We ran PBE+D3(BJ) on AlBN2 (Amm2) and found that its unit cell volume (24 atoms) is 249.8 Å³.
We ran rev-vdW-DF2 on Ge2ScGaS5 (P3m1) and found that its volume of the unit cell is 179.2 Å³, its number of atoms in the cell is 9 and its volume per atom is 19.92 Å³.
When K2NaAu3C6 (C2/m) is calculated with PBEsol, the unit cell volume is 516.2 Å³, the number of atoms in the cell is 24 and the volume per atom is 21.51 Å³.
When Li2Nb2Se3O (P3m1) is calculated with r²SCAN, the volume of the conventional unit cell is 127.7 Å³ and the number of atoms in the cell is 8.
We ran r²SCAN on HfTi5Rh8In2 (P2/m) and found that its unit cell volume (16 atoms) is 247.8 Å³.
We ran PET-OMAD-S (machine-learned potential) on TaNb3P4 (Cm) and found that its volume of the conventional unit cell is 248.7 Å³ and its number of formula units Z is 2.
We ran PBEsol on MnNi2Pt9 (P-3m1) and found that its unit-cell volume is 170.0 Å³, its number of formula units Z is 1 and its volume per atom is 14.17 Å³.
When schuetteite (Hg3SO6) (P3121) is calculated with PET-OMat-S+D3(BJ) (machine-learned potential), the unit-cell volume (Z = 3) is 451.7 Å³ and the volume per atom is 15.06 Å³.
When Ga2GeTe4 (I-4m2) is calculated with PBEsol, the volume of the conventional unit cell (14 atoms) is 371.6 Å³.
When BaPt2In (R-3m) is calculated with optB88-vdW, the volume of the unit cell (hexagonal axes) is 310.2 Å³ and the number of atoms in the cell is 12.
We ran SevenNet-l3i5 (machine-learned potential) on In4NSbAs2 (Pmm2) and found that its unit-cell volume (8 atoms) is 213.9 Å³.
When CaCu2SiS4 (I-42m) is calculated with SevenNet-0 (machine-learned potential), the unit cell volume (16 atoms) is 316.2 Å³ and the volume per atom is 19.76 Å³.
When FeAl2 (Cmcm) is calculated with r²SCAN, the cell volume V is 159.0 Å³ and the number of atoms in the cell is 12.
We ran r²SCAN on In2Ga5P6Sb (R3m) and found that its unit cell volume (hexagonal axes, Z = 3) is 963.4 Å³.
We ran MACE-MPA-0+D3(BJ) (machine-learned potential) on TeCrO6 (Pm) and found that its cell volume V is 118.1 Å³ and its number of formula units Z is 1.
We ran MACE-MPA-0 (machine-learned potential) on Mn2Pd3Au3 (Pmmm) and found that its unit cell volume is 129.7 Å³, its number of formula units Z is 1 and its volume per atom is 16.21 Å³.